Computed values

Crystal, Space group, Method, Result
PdNiGe, P4/nmm, PBEsol, unit cell volume (Z = 2) 79.67 Å³
Bi2OS2, P4/nmm, rev-vdW-DF2, unit cell volume 220.2 Å³; number of atoms in the cell 10
In2Al2PSb3, P3m1, PBEsol, unit cell volume 236.0 Å³; number of formula units Z 1
Rb2PbSn2Se4, C2/m, HSE06, unit cell volume (Z = 2) 599.5 Å³; volume per atom 33.31 Å³
Al7Te10, R32, r2SCAN+rVV10, unit cell volume (hexagonal axes) 3279 Å³; number of formula units Z 6; volume per atom 32.15 Å³
W2IrCuAl2, F222, r2SCAN+SOC, unit cell volume (24 atoms) 357.8 Å³
InAlPSb, P3m1, WC, unit cell volume 108.5 Å³; number of atoms in the cell 4
InAlO3, Cm, revPBE+D3, unit cell volume 226.7 Å³; number of atoms in the cell 20
Re3SnSbAs5, Fmm2, r2SCAN+rVV10, unit cell volume (80 atoms) 1428 Å³; volume per atom 17.85 Å³
NiPd3In2, P-3m1, PET-OMat-S (machine-learned potential), unit cell volume (Z = 1) 98.31 Å³
β′-AgZn, -, PET-OMat-S (machine-learned potential), unit cell volume (2 atoms) 32.29 Å³
KZnP, P-6m2, r2SCAN+rVV10, unit cell volume (Z = 1) 71.55 Å³